Calculated properties

[DFT (r2SCAN)] Ir6ZrSi4 in P-6m2 (remark: metallic, and in good metals electrons carry most of the heat): ratio of bulk modulus to shear modulus = 2.58, longitudinal sound velocity vL = 5.41 km s⁻¹, shear wave velocity = 2.73 km s⁻¹, average sound velocity = 3.07 km s⁻¹, Debye temperature = 375 K, minimum lattice thermal conductivity = 1.0 W m-1 K-1
[DFT (r2SCAN)] Fe2SrSe6 in P-31m, at 1 GPa: total magnetic moment per atom = 0.54 μB/atom
[DFT (r2SCAN)] Mo2VO6(001) slab in P42/mnm, outermost layer half a plane of VO2, subsurface Mo: mean tensile surface stress (τ11 + τ22)/2 = -0.3 N/m
[DFT (r2SCAN)] Al4Ir5Mn in P4/mmm: G = 134 GPa, E = 339 GPa, Poisson's ratio (μ) = 0.27, ρ = 13.8 g/cm3, bulk modulus B = 243 GPa, universal anisotropy factor AU = 0.04